DFT results

Cu₂AuAlS₄ (#121) by r2SCAN → E above hull 99 meV/atom, energy of cohesion 3.82 eV/atom, electronic density of states at the Fermi level N(E_F) 0.78 per eV per atom, bare Sommerfeld coefficient 14.72 mJ/(mol K²), density 5.23 g/cm³, energy of formation including the spin-orbit interaction -0.498 eV/atom